Simulation summary

| Crystal | Space group | Case | Functional | Result |
|---|---|---|---|---|
| monoclinic LaIr2Sn2 | P21/m | - | r2SCAN meta-GGA | 5d-projected local density of states at the Fermi level per eV per lanthanum atom 0.57; 4f-projected local density of states at the Fermi level per eV per lanthanum atom 0.089; 5d-projected local density of states at the Fermi level per eV per iridium atom 0.73; 5s-projected local density of states at the Fermi level per eV per tin atom 0.061; 5p-projected local density of states at the Fermi level per eV per tin atom 0.35 |
| Nb2Pd | I4/mcm | - | r2SCAN meta-GGA | wavenumber of the lowest-lying optical phonon at the Brillouin zone centre (negative if imaginary) 77.88 cm⁻¹ |
| fergusonite YNbO4 | C2/c | - | r2SCAN meta-GGA | peak center of the strongest Raman line 811 cm⁻¹; integrated intensity of the strongest Raman line as a percentage of the total 28; Raman efficiency (strongest line) 360 ×10⁻⁹ per cm per sr; Raman efficiency summed over all modes 1300 ×10⁻⁹ per cm per sr; average electronic dielectric constant 4.47 |
| trigonal NiVTcO7 | P-3 | (0001) facet | HSE06, as a correction to r2SCAN+U+rVV10 | surface ionization energy I from DFT-HSE06 9.56 eV; HSE06 electron affinity of the most stable surface 6.19 eV |
| triclinic KCu2HfBr8 | P-1 | - | r2SCAN+rVV10 | splitting between the top valence band and the next same-spin band 0.12 eV |
| triclinic C13H20Br2N4Ni | P-1 | - | r2SCAN+rVV10 | Ni magnetic moment 1.53 μB |
| trigonal ScAgSe2 | P-3m1 | external pressure of 2 GPa | DFT (PBEsol) | wavenumber of the lowest-lying optical phonon at the Brillouin zone centre (negative if imaginary) 71.00 cm⁻¹; direction-averaged lattice contribution to the thermal conductivity at 300 K 1.549 W/mK; κph(300 K) perpendicular to the c axis 1.646 W/mK; κL along the c axis at 300 K 1.356 W/mK; directionally averaged lattice thermal conductivity at 300 K without isotope scattering 1.553 W/mK |
| tetragonal FeIr4ZnGa2 | P4/mmm | - | r2SCAN meta-GGA | V/N 13.6 Å3/atom |
| rhombohedral Cu2Co3PdSe8 | R3m | - | r2SCAN meta-GGA | 3d-projected local density of states at the Fermi level per eV per copper atom 0.34; 3d-projected local density of states at the Fermi level per eV per cobalt atom 0.50; 4d-projected local density of states at the Fermi level per eV per palladium atom 0.61; 4p-projected local density of states at the Fermi level per eV per selenium atom 0.51 |
| Sr4Cu3Ag | Pmm2 | - | r2SCAN meta-GGA | main component Vzz of the EFG tensor at Ag 6.17 ×10²¹ V/m²; Ag-site field-gradient asymmetry parameter 0.59 |
| orthorhombic Ta3WS8 | Imm2 | - | r2SCAN+rVV10 | Fermi-level density of states g(EF) in the presence of SOC 0.26 per eV per atom; cohesive energy per atom with spin-orbit coupling (SOC) 5.80 eV per atom |
| orthorhombic NpBr2Cl2 | Cmmm | - | r2SCAN+rVV10 shifted to the HSE06 gap | calculated absorption onset energy minus bandgap 0.32 eV; direct absorption edge (α = 10 μm⁻¹) 3.67 eV; direct absorption coefficient at 589 nm 0.00 per μm; theoretical maximum power conversion efficiency of a 0.5 μm thick solar cell from direct absorption 5.2 % |